TM gives CaLiAl (P-62m, No. 189) (remark: doubtful: it includes the strain energy of another functional's geometry) a heat of formation of 0.00 eV atom⁻¹.
DFT (r2SCAN) gives Y2MnNi3P4 (P-4m2, No. 115) a heat of formation of -1.02 eV atom⁻¹.